{"formula": "F-43m BAs(110) on F-43m ScAuSn(110)", "xc": "r2SCAN+rVV10 with HSE06 band edges", "ΔEv (film relative to the substrate) [eV]": -0.317, "ΔEc (film relative to the substrate) [eV]": 1.28}
{"formula": "R-3 MgTiO3(0001) on P63mc CdSe(0001)A", "xc": "r2SCAN+rVV10 with HSE06 band edges", "ΔEv (film relative to the substrate) [eV]": -2.86, "ΔEc (film relative to the substrate) [eV]": 0.949}
{"formula": "cubic GaP(110)/monoclinic Ga2Se3(010)", "xc": "r2SCAN+rVV10 with HSE06 band edges", "ΔEv (film relative to the substrate) [eV]": 0.576, "ΔEc (film relative to the substrate) [eV]": 0.733}
{"formula": "cubic GaSb(110)/tetragonal Mg2NF(001)", "xc": "r2SCAN+rVV10 with HSE06 band edges", "ΔEv (film relative to the substrate) [eV]": 1.42, "ΔEc (film relative to the substrate) [eV]": -1.64}
{"formula": "tetragonal LuVO4(100)/trigonal La2O3(01-11)", "xc": "r2SCAN+rVV10 with HSE06 band edges", "ΔEv (film relative to the substrate) [eV]": -1.91, "ΔEc (film relative to the substrate) [eV]": -2.76}
{"formula": "rhombohedral NaInSe2(10-14)/cubic GaAs(100), lattice match 2", "xc": "r2SCAN+rVV10 with HSE06 band edges", "ΔEv (film relative to the substrate) [eV]": -1.40, "ΔEc (film relative to the substrate) [eV]": -0.921}
{"formula": "R-3m MgAl2Se4(0001) on Imma Ca3GeO(110)", "xc": "r2SCAN+rVV10 with HSE06 band edges", "ΔEv (film relative to the substrate) [eV]": -1.86, "ΔEc (film relative to the substrate) [eV]": -0.51}
{"formula": "tetragonal Ba2OTe(001)/monoclinic HfZrO4(001) [ferroelectric hafnia (100)]", "xc": "r2SCAN+rVV10 with HSE06 band edges", "ΔEv (film relative to the substrate) [eV]": 2.79, "ΔEc (film relative to the substrate) [eV]": -0.52}
{"formula": "hexagonal GaN(11-20)/monoclinic GdTaO4(001)", "xc": "r2SCAN+rVV10 with HSE06 band edges", "remark": "4f levels left out", "ΔEv (film relative to the substrate) [eV]": 1.40, "ΔEc (film relative to the substrate) [eV]": -1.01}
{"formula": "orthorhombic Bi2TeO6(010)/orthorhombic Rb2PtS2(001)", "xc": "r2SCAN+rVV10 with HSE06 band edges", "ΔEv (film relative to the substrate) [eV]": -2.47, "ΔEc (film relative to the substrate) [eV]": -1.91}
{"formula": "tetragonal OsAl2(101)/hexagonal WSe2(0001)", "xc": "r2SCAN+rVV10 with HSE06 band edges", "ΔEv (film relative to the substrate) [eV]": 0.855, "ΔEc (film relative to the substrate) [eV]": 0.474}
{"formula": "tetragonal LaOBr(001)/cubic Ag3PO4(100)", "xc": "r2SCAN+rVV10 with HSE06 band edges", "ΔEv (film relative to the substrate) [eV]": -1.05, "ΔEc (film relative to the substrate) [eV]": 2.20}
{"formula": "P-4m2 AlInP2(100) [zincblende (110)] on Fm-3m MgO(100), fit 2", "xc": "r2SCAN+rVV10 with HSE06 band edges", "ΔEv (film relative to the substrate) [eV]": 1.70, "ΔEc (film relative to the substrate) [eV]": -2.81}
{"formula": "cubic ZnSe(110)/tetragonal ZnSnAs2(110)", "xc": "hybrid DFT (HSE06)", "remark": "not checked against measurements", "ΔEv (film relative to the substrate) [eV]": -1.01, "ΔEc (film relative to the substrate) [eV]": 0.68}
{"formula": "tetragonal NdSF(001)/hexagonal MoS2(0001), lattice match 2", "xc": "r2SCAN+rVV10 with HSE06 band edges", "remark": "4f levels left out", "ΔEv (film relative to the substrate) [eV]": -1.30, "ΔEc (film relative to the substrate) [eV]": -0.690}
{"formula": "cubic Ar(100)/tetragonal Ca4Sb2O(001)", "xc": "r2SCAN+rVV10 with HSE06 band edges", "ΔEv (film relative to the substrate) [eV]": -7.41, "ΔEc (film relative to the substrate) [eV]": 1.64}
{"formula": "monoclinic Sr2B2O5(001)/trigonal BaSb2O6(10-11), lattice match 2", "xc": "r2SCAN+rVV10 with HSE06 band edges", "ΔEv (film relative to the substrate) [eV]": 0.773, "ΔEc (film relative to the substrate) [eV]": 2.08}
{"formula": "TiO2(110) [P4_2/mnm]/cubic CdS(110)", "xc": "r2SCAN+rVV10 with HSE06 band edges", "ΔEv (film relative to the substrate) [eV]": -1.98, "ΔEc (film relative to the substrate) [eV]": -0.717}
{"formula": "cubic Xe(110)/cubic BAs(110), lattice match 2", "xc": "r2SCAN+rVV10 with HSE06 band edges", "ΔEv (film relative to the substrate) [eV]": -2.63, "ΔEc (film relative to the substrate) [eV]": 2.59}
{"formula": "orthorhombic BiInO3(110)/cubic Ge(100), lattice match 2", "xc": "r2SCAN+rVV10 with HSE06 band edges", "ΔEv (film relative to the substrate) [eV]": -2.07, "ΔEc (film relative to the substrate) [eV]": 1.10}
{"formula": "cubic K2Te(111)/rhombohedral Bi2Te3(0001)", "xc": "r2SCAN+rVV10 with HSE06 band edges", "ΔEv (film relative to the substrate) [eV]": 0.552, "ΔEc (film relative to the substrate) [eV]": 3.07}
{"formula": "hexagonal MoSe2(0001)/tetragonal Mg2NF(001)", "xc": "r2SCAN+rVV10 with HSE06 band edges", "ΔEv (film relative to the substrate) [eV]": -0.10, "ΔEc (film relative to the substrate) [eV]": -2.37}
{"formula": "rhombohedral RbLaSe2(10-14)/tetragonal BaTiO3(100)", "xc": "r2SCAN+rVV10 with HSE06 band edges", "ΔEv (film relative to the substrate) [eV]": 2.24, "ΔEc (film relative to the substrate) [eV]": 1.82}
{"formula": "hexagonal CdSe(10-10)/cubic BaSnO3(100)", "xc": "r2SCAN+rVV10 with HSE06 band edges", "ΔEv (film relative to the substrate) [eV]": 2.20, "ΔEc (film relative to the substrate) [eV]": 1.07}